{"compound": "Pb3HS3Br", "space_group": "Cm", "method": "r2SCAN+rVV10", "theoretical density [g/cm³]": 6.34, "E_coh [eV/atom]": 3.40}
{"compound": "CsAgF4", "space_group": "C2/m", "method": "r²SCAN", "theoretical density [g/cm³]": 3.93, "energy above the convex hull of competing phases [meV/atom]": 47, "E_coh [eV/atom]": 3.06}
{"compound": "SrCo3O6", "space_group": "C2221", "method": "r2SCAN+U", "theoretical density [g/cm³]": 5.03}
{"compound": "Ba2CaIrO6", "space_group": "Fm-3m", "method": "r2SCAN+rVV10", "theoretical density [g/cm³]": 6.91, "energy above the convex hull of competing phases [meV/atom]": -97, "E_coh [eV/atom]": 5.59}